DFT results

When K2CoO4 [Pnma] is calculated with r2SCAN, the net moment per formula unit is 0.00 μB.

When monoclinic CuAuF$_{6}$ [P2$_{1}$/c] is calculated with r2SCAN, the magnetic moment is 0.00 μB per formula unit.

We ran PBEsol on Fe2Co3Al [P-3m1] and found that its total magnetic moment per formula unit is 9.54 Bohr magnetons.

When tetragonal Mo$_{2}$CoNi [I4/mmm] is calculated with SCAN+rVV10 (remark: another spin order may be lower), the total magnetic moment is 0.91 μB/formula unit.

When BaRu2P2 [I4/mmm] is calculated with r2SCAN, the total magnetic moment is 0.00 μB per formula unit.

We ran r2SCAN+rVV10 on Ta3O6N [Cm] and found that its magnetic moment is 0.00 μB per formula unit.

We ran r2SCAN on rhombohedral CaGa$_{2}$Sb$_{2}$O$_{7}$ [R32] and found that its total magnetic moment is 0.00 μB per formula unit.

We ran r2SCAN+U on monoclinic KCr$_{2}$F$_{6}$ [C2/c] and found that its total magnetic moment per formula unit is 0.00 Bohr magnetons.

We ran r2SCAN on rhombohedral Na$_{4}$NpTa$_{3}$N$_{8}$ [R$\bar{3}$m] and found that its magnetic moment is 2.00 μB per formula unit.

We ran r2SCAN on SrCu4As2 [R-3m] and found that its magnetic moment is 0.00 μB/formula unit.

When rhombohedral double perovskite La$_{2}$MnNiO$_{6}$ is calculated with r2SCAN, the magnetic moment is 5.0 μB per formula unit.

We ran r2SCAN+U on monoclinic Ni(NO$_{3}$)$_{2}$ [P2$_{1}$/c] and found that its total spin moment is 0.00 μB per formula unit.

When tetragonal Ba$_{4}$Hf$_{3}$O$_{10}$ [I4/mmm] is calculated with r2SCAN+rVV10, the magnetic moment per formula unit is 0.00 μB.

We ran r2SCAN on hexagonal GeMn$_{4}$O$_{7}$ [P6$_{3}$] and found that its total magnetic moment per formula unit is 0.00 μB.

When CoNi3 [I4/mmm] is calculated with optB88-vdW, the magnetic moment is 3.51 μB per formula unit.

We ran r2SCAN+rVV10 on Bi2Sb2Te3 [R-3m] and found that its total magnetic moment per formula unit is 0.00 Bohr magnetons.

We ran PBEsol on tetragonal MnFe$_{3}$Al$_{8}$ [P4$_{2}$/mnm] (remark: the magnetic order is undecided) and found that its total spin moment is 0.00 μB/formula unit.

We ran PBE+U on In2FeNiO6 [C2/c] (remark: another spin order may be lower) and found that its total magnetic moment is 6.0 μB per formula unit.

We ran r2SCAN on orthorhombic Ba$_{3}$Fe$_{8}$Ge$_{2}$As$_{6}$ [Amm2] and found that its magnetic moment is 0.00 μB per formula unit.

When B1 LuS is calculated with r2SCAN, the magnetic moment is 0.00 μB per formula unit.

We ran PBE on CsHg5Cl11 [C2/m] and found that its total magnetic moment per formula unit is 0.00 Bohr magnetons.

When orthorhombic NbRhSb [Pnma] is calculated with r2SCAN+rVV10, the net magnetic moment is 0.00 μB per formula unit.

When tetragonal CaCoSn [P4/nmm] is calculated with r2SCAN (remark: other calculations of this phase find no net moment), the total spin moment is 1.33 μB per formula unit.

We ran r2SCAN on orthorhombic Ti$_{3}$Ni$_{2}$Ir [Cmmm] and found that its total magnetic moment is 0.00 μB per formula unit.

When triclinic C$_{4}$H$_{6}$N$_{14}$Ni [P$\bar{1}$] is calculated with r2SCAN+rVV10, the magnetic moment is 2.0 μB/formula unit.

When rhombohedral Sb$_{7}$Te [R3m] is calculated with r2SCAN+D4, the net moment is 0.00 μB/formula unit.

When cubic Y$_{6}$Pd$_{16}$Ga$_{7}$ [Fm$\bar{3}$m] is calculated with r2SCAN, the total magnetic moment is 0.00 μB per formula unit.

We ran r2SCAN+U on orthorhombic MgVO$_{3}$ [Cmcm] (remark: the magnetic order is undecided) and found that its net magnetic moment is 0.00 μB/formula unit.

We ran r2SCAN on rhombohedral Zn$_{3}$TeO$_{6}$ [R3] and found that its net moment is 0.00 μB/formula unit.

We ran r2SCAN on barite-type EuSO$_{4}$ and found that its total spin moment is 7.00 μB/formula unit.

We ran r2SCAN+rVV10 on orthorhombic CsPbCl3 [Pnma] and found that its net magnetic moment is 0.00 μB/formula unit.

When Ca2VOF6 [Cc] is calculated with r2SCAN (remark: another spin order may be lower), the total magnetic moment is 1.0 μB per formula unit.